- Ge1 Hf3 O8 in P-43m, no. 215, antisite germanium on the hafnium sublattice (Ge<sub>Hf</sub>): HSE06 hybrid DFT (+2/0) charge transition level above the VBM 0.79 eV, (+2/0) charge transition level below the CBM 5.31 eV, (0/-2) charge transition level above the VBM 3.92 eV, (0/-2) charge transition level below the CBM 2.18 eV
- As2 La1 P3 in P2<sub>1</sub>/m, no. 11, interstitial hydrogen atom (H<sub>i</sub>): r2SCAN with HSE06 band edges (+1/0) charge transition level above the VBM 0.07 eV, (+1/0) charge transition level below the CBM 0.02 eV
- Ac1 F6 Sc1 in R-3, no. 148, native fluorine interstitial (F<sub>i</sub>): r2SCAN with HSE06 band edges (+1/0) charge transition level above the VBM 1.19 eV, (+1/0) charge transition level below the CBM 7.85 eV, (0/-1) charge transition level above the VBM 2.34 eV, (0/-1) charge transition level below the CBM 6.70 eV
- Au1 Cl1 O3 Se1 in P-1, no. 2, cobalt substitutional on gold (Co<sub>Au</sub>), site 2i at 0.0 0.58 0.19: HSE06 hybrid DFT (0/-1) charge transition level above the VBM 1.97 eV, (0/-1) charge transition level below the CBM 0.79 eV
- a-Ta<sub>0.2857</sub>O<sub>0.7143</sub>, tin substitutional on tantalum (Sn<sub>Ta</sub>), mean over sites: HSE06 hybrid DFT (remark: this method failed its lab check; a learned potential made the glass) (-1/-3) charge transition level above the VBM 3.98 eV, (-1/-3) charge transition level below the CBM 0.90 eV
- C in Fd-3m, I on C's site: HSE06 hybrid DFT (+3/+2) charge transition level above the VBM 0.82 eV, (+3/+2) charge transition level below the CBM 4.49 eV, (+2/+1) charge transition level above the VBM 1.95 eV, (+2/+1) charge transition level below the CBM 3.35 eV
- Bi1 Br1 O2 Sr1 in Cmcm, no. 63, antisite bismuth on the strontium sublattice (Bi<sub>Sr</sub>): HSE06 hybrid DFT (remark: further charges may be stable) (+1/0) charge transition level above the VBM 3.54 eV, (+1/0) charge transition level below the CBM 0.72 eV, (0/-3) charge transition level above the VBM 3.81 eV, (0/-3) charge transition level below the CBM 0.44 eV
- BaZr(BO<sub>3</sub>)<sub>2</sub> (barium zirconium borate) in R-3, no. 148, nitrogen substitutional on oxygen (N<sub>O</sub>): DD-RSH-CAM (+1/0) charge transition level above the VBM 2.64 eV, (+1/0) charge transition level below the CBM 5.52 eV, (0/-1) charge transition level above the VBM 4.01 eV, (0/-1) charge transition level below the CBM 4.16 eV
- ZnO (zinc(II) oxide), silver-vacancy pair (Ag<sub>Zn</sub>–V<sub>Zn</sub>): HSE06 hybrid DFT (-2/-3) charge transition level above the VBM 2.36 eV, (-2/-3) charge transition level below the CBM 0.18 eV
- Ba2Ge in Pnma, Nd on Ba's site, site 4c at 0.15 0.25 0.58: r2SCAN with HSE06 band edges (remark: further charges may be stable; 4f levels left out) (+1/0) charge transition level above the VBM 0.31 eV, (+1/0) charge transition level below the CBM 0.00 eV
- Na<sub>3</sub>As (trisodium arsenide) in P6<sub>3</sub>/mmc, no. 194, sulfur substitutional on arsenic (S<sub>As</sub>): HSE06 hybrid DFT (remark: further charges may be stable) (+1/0) charge transition level above the VBM 0.74 eV, (+1/0) charge transition level below the CBM 0.00 eV
- GaS (gallium monosulfide) in P-6m2, no. 187, interstitial hydrogen atom (H<sub>i</sub>): r2SCAN+rVV10 with HSE06 band edges (+1/-1) charge transition level above the VBM 1.19 eV, (+1/-1) charge transition level below the CBM 1.20 eV
- In2AsP in P-4m2, interstitial H: DD-RSH-CAM (+1/0) charge transition level above the VBM 0.93 eV, (+1/0) charge transition level below the CBM 0.00 eV
- AgGaTeSe in Cc, F on Te's site: HSE06 hybrid DFT (+1/-1) charge transition level above the VBM 0.97 eV, (+1/-1) charge transition level below the CBM 0.32 eV
- Ag2 Al2 S1 Se3 in C2, no. 5, cobalt substitutional on aluminum (Co<sub>Al</sub>): HSE06 hybrid DFT (+1/0) charge transition level above the VBM 0.01 eV, (+1/0) charge transition level below the CBM 2.49 eV, (0/-1) charge transition level above the VBM 0.38 eV, (0/-1) charge transition level below the CBM 2.12 eV
- Bi2 O10 S1 Te2 in C2/c, no. 15, carbon substitutional on oxygen (C<sub>O</sub>), site 8f at 0.2 0.39 0.01: r2SCAN with HSE06 band edges (remark: further charges may be stable) (+4/+3) charge transition level above the VBM 2.01 eV, (+4/+3) charge transition level below the CBM 2.93 eV, (+3/+2) charge transition level above the VBM 2.03 eV, (+3/+2) charge transition level below the CBM 2.91 eV, (+2/-2) charge transition level above the VBM 2.81 eV, (+2/-2) charge transition level below the CBM 2.13 eV